DFT results

r2SCAN predicts that AlB₇P₈ [P3m1, no. 156] has a unit cell volume (Z = 1) of 203.2 Å³.
revPBE predicts that rutile-type NiF₂ has a unit cell volume of 71.64 Å³ and a number of atoms in the cell of 6.
HSEsol+SOC gives Pd₂V [Immm, no. 71] a conventional cell volume (6 atoms) of 81.60 Å³.
PBEsol gives MoBi₂O₆ [Aea2, no. 41] a cell volume V (36 atoms) of 495.8 Å³.
PBE predicts that InNiNd₄ [F4̄3m, no. 216] has a volume of the conventional unit cell (Z = 16) of 2745 Å³.
PET-OMAD-S (machine-learned potential) gives Ga₂AlPAs₂ [Imm2, no. 44] a volume of the unit cell of 262.6 Å³, a number of atoms in the cell of 12 and a volume per atom of 21.88 Å³.
MACE-MPA-0 (machine-learned potential) gives Ga2AlAsSb2 [Cm] a unit-cell volume (Z = 4) of 665.7 Å³.
r2SCAN predicts that CsLuSe₂O₈ [P3̄, no. 147] has a unit-cell volume (Z = 1) of 224.2 Å³ and a volume per atom of 18.68 Å³.